DFT results

Bi6Cu3S10I in Pnma, #62; SCAN; unit-cell volume 1924 Å³; number of formula units Z 4
I-Cu2WS4 in I-42m; PBE+D3(BJ); unit-cell volume 285.6 Å³; number of formula units Z 2; volume per atom 20.40 Å³
rock salt HfN in Fm-3m, #225; PBE; unit-cell volume (Z = 4) 92.07 Å³
MoZn9 in R-3m, #166; PBEsol; unit-cell volume (hexagonal axes, 60 atoms) 843.6 Å³
BiReO4(TeO3) in P21, #4; r2SCAN; unit-cell volume 335.4 Å³; number of formula units Z 2
Sb2GaP2As in P3m1, #156; PBE; unit-cell volume (Z = 1) 183.5 Å³
MnInAl in P42/mmc, #131; AM05 (remark: not the ground state); unit-cell volume 107.2 Å³; number of atoms in the cell 6
CdFeF4 in I41/amd, #141; r²SCAN+U; unit-cell volume 350.6 Å³; number of atoms in the cell 24
Tl2W2O7 in P21/c, #14; r2SCAN; unit-cell volume (22 atoms) 338.8 Å³; volume per atom 15.40 Å³
Ta3W2Co in P4/mmm, #123; HSE06; unit-cell volume 95.62 Å³; number of formula units Z 1
SiSb4Te7 in P-3m1; rev-vdW-DF2; unit-cell volume 375.5 Å³; number of formula units Z 1
LaVO4 in P21/c, #14; r2SCAN; unit-cell volume 333.8 Å³; number of atoms in the cell 24
B2AsN in P-4m2; GFN1-xTB (tight binding); unit-cell volume (4 atoms) 38.25 Å³; volume per atom 9.563 Å³
Cd2Zn2S3Se in Cmm2, #35; Stillinger-Weber (force field); unit-cell volume 368.2 Å³; number of formula units Z 2; volume per atom 23.01 Å³
Ti2F3I3 in Amm2, #38; rev-vdW-DF2; unit-cell volume (Z = 2) 432.6 Å³; volume per atom 27.04 Å³
AlB2-type TaB2 in P6/mmm; PBEsol; unit-cell volume 27.16 Å³; number of atoms in the cell 3